First-principles data

Crystal; Space group; Method; Result
otavite (CdCO3); -; GGA-PBE; "volume of the conventional unit cell (hexagonal axes, Z = 6) 363.8 Å³; volume per atom 12.13 Å³"
Ga2SeSTe; Cc; DFT-LDA; "cell volume 516.5 Å³; number of formula units Z 4"
ordered Ba0.5Sr0.5F2; P21/m; r2SCAN meta-GGA; unit cell volume (12 atoms) 195.1 Å³
Ir2O3F; P21; r2SCAN meta-GGA; volume of the conventional unit cell (12 atoms) 133.2 Å³
Li2PbZn3Cl12; P2/m; rev-vdW-DF2; "volume of the conventional unit cell 864.7 Å³; number of atoms in the cell 36"
SrSbS3; Cc; r²SCAN+rVV10; cell volume (40 atoms) 1122 Å³
RuIr3Sn8; Pm-3m; r2SCAN meta-GGA; unit cell volume (Z = 1) 257.3 Å³
Sr5Sn2Ge; Pbcm; r2SCAN meta-GGA; "volume of the unit cell 1161 Å³; number of atoms in the cell 32; volume per atom 36.28 Å³"